Within r2SCAN meta-GGA, Y2Ir (Pnnm) is found to have a modulus of rigidity (G) of 15 GPa and an E-modulus of 43 GPa.